Computed values

At the r2SCAN meta-GGA level, AlSr3O [Pm-3m, #221] shows a magnetic moment of 0.00 μB/atom.
According to r²SCAN+U shifted to the HSE06 gap, Co2Ba2CsF11 [I-4m2, #119] has an onset of direct absorption at 1 per μm of 4.30 eV, a calculated onset above band gap of 0.16 eV, an onset of direct absorption at 10 per μm of 4.41 eV, a direct absorption at 589 nm of 0.00 per μm and an efficiency of an ideal solar cell 0.5 μm thick by direct absorption of 0.0 %.
At the r2SCAN meta-GGA level, SrAu7In2Si2 [C2/m] shows a volume of 21.6 Å³/atom.
At the r²SCAN+rVV10 level, Rb3Ce2HfSe6 [C2/m] shows a mean Bader charge (Rb) of 0.77 e, a mean Bader charge (Ce) of 1.74 e, a mean Bader charge (Hf) of 2.04 e and a mean Bader charge (Se) of -1.31 e.
At the r2SCAN meta-GGA level, BiYCaSrO6 [P2_1, #4] shows a volume of 14.3 Å³/atom.
According to r2SCAN meta-GGA, Zn2CdSe2Br2 [P-4m2, #115] has a formation energy of -0.89 eV/atom.
At the r²SCAN with HSE06 band edges level, niobium substituting for titanium (NbTi) in orthorhombic TiLa2O5 shows a zero phonon line (hole capture at charge 0) of 4.26 eV, a relaxation energy (hole capture at charge 0) of 0.89 eV, a mean phonon energy (hole capture at charge 0) of 77 meV, a lower bound on the Huang Rhys factor (hole capture at charge 0) of 11.6, a classical barrier to nonradiative capture (hole capture at charge 0) of 3.19 eV and an emission peak if radiative (hole capture at charge 0) of 3.37 eV.
At the r2SCAN meta-GGA level, CuTb2KS4 [Cmcm, #63] shows a vibrational free energy (50 K) of 32 meV/atom, a vibrational free energy (100 K) of 28 meV/atom, a vibrational free energy (200 K) of 9 meV/atom, a vibrational free energy (298 K) of -21 meV/atom, a vibrational free energy (600 K) of -155 meV/atom and a vibrational free energy (1000 K) of -391 meV/atom.